DFT results

Formula  Space group  Case  Method  Remark  Result
K3Al2P3O12  Pna21  -  DFT-r2SCAN  -  dE_g/dP 113 meV/GPa; calculated slope of Eg versus the natural logarithm of volume -3.75 eV; calculated direct-gap volume deformation potential aV -3.75 eV; B 33.1 GPa
V5TiC6  C2/m  -  anisotropic Eliashberg theory in r2SCAN  -  r2SCAN superconducting critical temperature from the anisotropic Eliashberg equations 16.3 K
SnAgCsCl6  P312  -  DFT-PBEsol  -  isotropic shear modulus μ (Hill approximation) 4.25 GPa; polycrystalline Young's modulus (Hill) 11.62 GPa; C11 24.23 GPa; C12 15.76 GPa; C13 9.98 GPa
ZnAg2SiO4  Pc  uniaxially strained by +1% along [001], zero transverse strain  DFT-PBEsol  -  lowest Γ-point phonon frequency excluding acoustic modes (imaginary reported as negative) 40.53 cm^-1
La2Bi2Ti3O12  I4/mmm  electrons  r2SCAN+SOC  -  S (600 K, doping 1e+18 cm⁻³) -561 uV/K; S (600 K, doping 1e+19 cm⁻³) -364 uV/K; S (600 K, doping 1e+20 cm⁻³) -186 uV/K; S (600 K, doping 1e+21 cm⁻³) -79 uV/K
ZnIrNiZr  I-4m2  -  DFT-r2SCAN  -  width of the hyperbolic region 0.00 eV; absorptive part ε2 of the interband dielectric function averaged from 800 to 2500 nm 29
terbium ferroborate (TbFe3(BO3)4)  P3121  -  r2SCAN+U shifted to the HSE06 gap  -  n(0) 1.93; electronic part of the relative permittivity (εel) 3.71; real refractive index (589 nm) 1.98; long-wavelength birefringence 0.079; birefringence at 589 nm 0.088; Abbe number Vd 22
Pt7MgGe2  I4/mmm  -  DFT-r2SCAN  -  stiffness coefficient c11 269 GPa; stiffness coefficient c12 177 GPa; stiffness coefficient c13 170 GPa; stiffness coefficient c33 242 GPa; stiffness coefficient c44 62.1 GPa; stiffness coefficient c66 101 GPa
Na6XeO8  R-3  -  DFT-r2SCAN  -  density ρ 3.23 g/cm³; energy above the convex hull of competing phases 138 meV atom⁻¹; cohesive energy of the solid 2.79 eV per atom
manganese antimony telluride (MnSb2Te4)  C2/m  -  r2SCAN+rVV10  -  shear modulus of elasticity 13.5 GPa; Young's modulus E 35.0 GPa; transverse contraction ratio 0.29; density ρ 6.15 g/cm³; B 26.7 GPa; A^U 3.1
Ir(100)–1L-InSe interface  -  -  r2SCAN+rVV10 with HSE06 band edges  this method failed a lab check: a barrier's change between two contacts, against spectra  n-type Schottky barrier height 0.755 eV; p-type Schottky barrier height 1.657 eV
AlGaSrTe4(110) slab  P4/nbm  a half-occupied layer of Sr termination above Te  r2SCAN+rVV10  -  Sr surface-atom displacement along the outward normal, referenced to the slab center -0.68 Å
LiRhS2  P-3m1  -  DFT-r2SCAN  -  shear modulus of elasticity 42 GPa; Young's modulus E 107 GPa
spinel ZnY2Se4  -  -  r2SCAN and r2SCAN+rVV10  -  wavenumber of the highest-lying longitudinal polar phonon 252 cm^-1
ordered GeTe0.75Se0.25  P2/c  -  r2SCAN+rVV10 shifted to the HSE06 gap  -  principal refractive index at 589 nm (35° from a) 3.61; refractive index n for 589 nm light polarised at 55° to the c axis 4.75; refractive index n along [010] at λ = 589 nm 5.19
AlRu2Ge  P4/mmm  -  DFT-r2SCAN  -  interband ε2 at 3 eV 18; interband ε2 at 5 eV 7.3